Calculations on tetragonal Cu₂CaSiTe₄ (I-42m) with PBEsol yield a cell volume V of 461.9 Å³ and a number of formula units Z of 2.

Calculations on triclinic GeAs₂O₇ (P-1) with r2SCAN yield a unit cell volume (Z = 2) of 260.6 Å³ and a volume per atom of 13.03 Å³.

With PBE, we obtain for hexagonal Nb₂Co₁₂P₇ (P-6) a unit cell volume of 239.4 Å³ and a number of formula units Z of 1.

With HSE06, we obtain for monoclinic Sn₃Si₅GeC₃ (Cm) a conventional cell volume (Z = 2) of 435.0 Å³.

Calculations on monoclinic Bi₂SiO₅ (C2/m) with r2SCAN yield a unit cell volume (Z = 4) of 431.4 Å³ and a volume per atom of 13.48 Å³.

Calculations on cubic SrB₆ (Pm-3m) with PET-OMat-S (machine-learned potential) yield a unit-cell volume of 73.83 Å³ and a number of formula units Z of 1.

Calculations on monoclinic Ca₃Y₃P₃TeS₂ (Cm) with MACE-MPA-0 (machine-learned potential) yield a volume of the unit cell (24 atoms) of 593.5 Å³ and a volume per atom of 24.73 Å³.

Calculations on orthorhombic BiVSe₄ (Cmcm) with r2SCAN yield a volume of the unit cell (24 atoms) of 751.5 Å³.

With PBEsol, we obtain for trigonal Cd₃HgSe₄ (P3m1) a unit-cell volume of 455.4 Å³ and a number of formula units Z of 2.

Calculations on monoclinic Ag₄CuNiSn₂ (Pm) with PET-OMat-S (machine-learned potential) yield a unit cell volume of 140.9 Å³, a number of atoms in the cell of 8 and a volume per atom of 17.61 Å³.

Calculations on trigonal La₂Ni₂Pd₂Zn₃Ge₃ (P-3m1) with PBEsol yield a unit cell volume of 204.9 Å³, a number of formula units Z of 1 and a volume per atom of 17.07 Å³.

With PET-OMat-S (machine-learned potential), we obtain for RhAl3S6 (R-3) a cell volume V (hexagonal axes) of 535.4 Å³, a number of atoms in the cell of 30 and a volume per atom of 17.85 Å³.